Calculated properties

Crystal, Space group, Theory, Volume at 300 K with vibrations by r2SCAN [Å³ per atom]
ZnSnAsP, I212121, "r2SCAN, at 300 K with vibrations", 24.07